compound & symmetry & case & method & E$_{vac}$ − E$_{CBM}$ [eV] \\
\hline
Ca2CrVO7 & Cm & (31-1) surface, ending in half a plane of O over O, O, half a plane of O and CaCr, from the bulk band edges & r2SCAN+U & 4.78 \\